Laboratory data

formula & method & volume of the unit cell \\
\hline
Pb5(PO4)3Br (apatite, P63/m, 42 atoms per cell, powder, X-ray Guinier camera) & experiment & 647.2 Å³, or 15.41 Å³ per atom \\